First-principles data

Formula  Symmetry  Functional  r²SCAN fraction of the positive part of CTE(300 K) compensated by modes with γ<sub>i</sub> < 0 [%]
PmNbO<sub>4</sub>  C2/c  r2SCAN  1